DFT (r2SCAN) gives Sr2MoOS3 in P4/mmm a cell volume of 294.3 Å³ and a number of formula units Z of 2.
DFT-PBEsol predicts that V2Os in P-3m1 has a cell volume of 78.74 Å³ and a number of atoms in the cell of 6.